DFT results

With r2SCAN, we obtain for scandium tin nitride (Sc<sub>3</sub>SnN<sub>2</sub>) (P6<sub>3</sub>/mmc) a unit cell volume of 180.0 Å³, a number of formula units Z of 2 and a volume per atom of 15.00 Å³.
Calculations on the Ba-Zn compound BaZn<sub>4</sub> (I4/mmm) with r2SCAN yield a unit cell volume of 220.1 Å³, a number of atoms in the cell of 10 and a volume per atom of 22.01 Å³.
Calculations on CSe<sub>6</sub>Sn<sub>2</sub> (C222) with PBE yield a cell volume V (Z = 2) of 632.0 Å³ and a volume per atom of 35.11 Å³.
Calculations on B<sub>14</sub>Ca<sub>2</sub>Hf<sub>7</sub>O<sub>42</sub>Sr<sub>5</sub> (R-3) with PBE0 yield a unit cell volume (hexagonal axes) of 2507 Å³ and a number of atoms in the cell of 210.
With PBE, we obtain for B<sub>2</sub>CCr<sub>3</sub>Ni (Cmcm) a volume of the unit cell of 238.8 Å³ and a number of formula units Z of 4.
Calculations on tetragonal scheelite lutetium niobate with PET-MAD-S 1.6 (machine-learned potential) yield a conventional cell volume (24 atoms) of 284.0 Å³.
With PBEsol, we obtain for Ge<sub>3</sub>Si<sub>5</sub> (Cm) a volume of the conventional unit cell (16 atoms) of 335.5 Å³ and a volume per atom of 20.97 Å³.
Calculations on A15 PtTi<sub>3</sub> with MACE-MPA-0 (machine-learned potential) yield a conventional cell volume of 127.2 Å³, a number of formula units Z of 2 and a volume per atom of 15.90 Å³.